r2SCAN predicts that NaLi2Br3 (Cmc21) has a unit cell volume of 666.5 Å³, a number of atoms in the cell of 24 and a volume per atom of 27.77 Å³. HSE06 gives CrPd₅Cu₂ (I4/mmm) (remark: not the ground state; doubtful: the cell isn't fully relaxed) a unit-cell volume of 229.3 Å³, a number of atoms in the cell of 16 and a volume per atom of 14.33 Å³. HSE06 predicts that LiHgSeI (R3m) has a volume of the unit cell (hexagonal axes) of 370.0 Å³ and a number of atoms in the cell of 12. vdW-DF3-opt2 gives YPd2Al3 (P6/mmm) a conventional cell volume of 104.4 Å³, a number of formula units Z of 1 and a volume per atom of 17.40 Å³. r2SCAN gives LiAsO₂ (Iba2) a conventional cell volume of 460.8 Å³, a number of formula units Z of 8 and a volume per atom of 14.40 Å³. MACE-MPA-0 (machine-learned potential) predicts that Ti₁₀Mn₈FeCu (I4/mmm) has a conventional cell volume of 531.9 Å³ and a number of atoms in the cell of 40. PBE+D3(BJ) predicts that In₂Sb₂S₃Te₃ (Cm) has a unit-cell volume (20 atoms) of 540.7 Å³ and a volume per atom of 27.03 Å³. PBE predicts that Na₃SbSe₃S (R3m) has a conventional cell volume (hexagonal axes) of 637.0 Å³ and a number of formula units Z of 3. PBEsol gives Sr₂Ca₄TeSe₅ (C2) a conventional cell volume of 665.8 Å³, a number of atoms in the cell of 24 and a volume per atom of 27.74 Å³. PBEsol predicts that MgZr₃Ir₂NiGa₂ (Amm2) has a volume of the unit cell (Z = 2) of 302.2 Å³ and a volume per atom of 16.79 Å³. HSE12s predicts that Hf2ZrCrN4 (Pmmm) has a cell volume (Z = 1) of 89.16 Å³. HISS predicts that BeCdGe2P4 (I-4) has a unit cell volume (16 atoms) of 313.1 Å³ and a volume per atom of 19.57 Å³.